* SrPu3V4O16 (P-4m2): r2SCAN+U M_tot 14.00 μB per formula unit
* Ca3Si9B36C (R3m): DFT-r2SCAN M_tot 0.00 μB per formula unit
* Zr5Ti (P-62m): DFT-r2SCAN M_tot 0.00 μB per formula unit
* YAg3 (I4/mmm): DFT-r2SCAN M_tot 0.00 μB per formula unit